Computed values

1. interface of InGaAs (93.75% In) with In0.25Al0.75As0.25Sb0.75 grown on InAs(001): HSE06+SOC CBO (In0.25Al0.75As0.25Sb0.75 − In0.9375Ga0.0625As) 1.40 eV, VBO (In0.9375Ga0.0625As − In0.25Al0.75As0.25Sb0.75) -0.219 eV, calculated Eg(In0.9375Ga0.0625As) 0.277 eV, calculated Eg(In0.25Al0.75As0.25Sb0.75) 1.46 eV
2. interface of gallium nitride with aluminum nitride grown on Al0.4375Ga0.5625N(10−10): HSE06+SOC CBO (AlN − GaN) 1.175 eV, calculated Eg(GaN) 3.364 eV, calculated Eg(AlN) 5.424 eV; vs experiment: the interface of AlN with GaN: conduction band offset = 1.75 eV (in size, approximate value)
3. interface of GaAsSb (93.75% Sb) with indium arsenide grown on GaSb(110): HSE06+SOC CBO (InAs − GaAs0.0625Sb0.9375) -0.804 eV, VBO (GaAs0.0625Sb0.9375 − InAs) 0.576 eV, calculated Eg(GaAs0.0625Sb0.9375) 0.481 eV, calculated Eg(InAs) 0.253 eV
4. interface of InGaP (18.75% In) with InGaP (43.75% In) grown on AlP0.8125Sb0.1875(001): HSE06+SOC CBO (In0.4375Ga0.5625P − In0.1875Ga0.8125P) -0.014 eV, VBO (In0.1875Ga0.8125P − In0.4375Ga0.5625P) 0.027 eV, calculated Eg(In0.1875Ga0.8125P) 2.007 eV, calculated Eg(In0.4375Ga0.5625P) 2.020 eV